Simulation summary

We ran BEEF-vdW on orthorhombic GeSnC in Imma (remark: doubtful: it includes the strain energy of another functional's geometry) and found that its energy relative to the I41md order is -196.1 meV/atom.